crystal & symmetry & theory & result \\
\hline
BaPr2CuO5 & P4/mbm & r2SCAN & site moments without 4f moments (Cu) 0.61 μB \\
thulium neptunium oxide (TmNpO4) & R-3m & r2SCAN & site moments without 4f moments (Np) 1.81 μB \\
terbium technetium oxide (Tb6TcO12) & R-3 & r2SCAN & site moments without 4f moments (Tc) 0.57 μB \\